## LaTi₂NbO₇ (Cmcm, no. 63)
MACE-MPA-0 (machine-learned potential) results
cell volume V: 560.6 Å³
number of atoms in the cell: 44

## CdSb (Pbca, no. 61)
DFT (PBEsol) results
volume of the unit cell: 454.2 Å³
number of formula units Z: 8
volume per atom: 28.39 Å³

## L21 MnRu₂Ge
r2SCAN meta-GGA results
remark: not the ground state
conventional cell volume (Z = 4): 212.5 Å³

## RbScGeBr₆ (P312, no. 149)
r2SCAN+D3(BJ) results
cell volume: 317.7 Å³
number of atoms in the cell: 9

## CuAl (Cmme, no. 67)
WC results
unit-cell volume: 209.9 Å³
number of formula units Z: 8

## MgTi₆C₃O₆ (P-31m, no. 162)
r2SCAN meta-GGA results
unit cell volume: 172.3 Å³
number of formula units Z: 1
volume per atom: 10.77 Å³

## Cd₂ZnTe₃ (Cc, no. 9)
HSE06 hybrid DFT results
volume of the unit cell (24 atoms): 793.9 Å³
volume per atom: 33.08 Å³

## Pb5(PO4)3Cl (P63/m)
RPBE results
volume of the conventional unit cell (Z = 2): 709.0 Å³

## PdPt (I41/amd)
r2SCAN meta-GGA results
unit cell volume (Z = 4): 120.9 Å³

## NaV2O4 (C2/c)
BLYP results
unit-cell volume: 346.6 Å³
number of formula units Z: 4

## KLaTi2O6 (Amm2)
PW91 results
unit-cell volume (Z = 2): 244.9 Å³

## Tl₂TeO₄ (I4/mmm, no. 139)
SevenNet-0 (machine-learned potential) results
remark: doubtful: it relaxed to a cell whose proportions differ from the given one's by over 8%
conventional cell volume: 252.6 Å³
number of formula units Z: 2